First-principles data

compound & symmetry & system & functional & remark & result \\
\hline
Cu2ZnIn2S5 & I-42d & (107) surface & r²SCAN+rVV10 & may be polar & surface energy γ 0.8 J/m^2 \\
Bi₃FSr₅ & I4/mcm, tetragonal & mobile electrons & HSE06+SOC & - & Seebeck coefficient S at T = 900 K and doping concentration 1e+18 cm⁻³ 6 μV K⁻¹; Seebeck coefficient S at T = 900 K and doping concentration 1e+19 cm⁻³ -78 μV K⁻¹; Seebeck coefficient S at T = 900 K and doping concentration 1e+20 cm⁻³ -158 μV K⁻¹ \\
(100) BiRhTe surface & P2₁3, cubic & - & r²SCAN+rVV10 & - & surface energy γ 1.0 J/m^2 \\
CrMo₆W₂ & P3̄m1, trigonal & - & DFT (r2SCAN) & - & density of states at the Fermi level 0.51 per eV per atom \\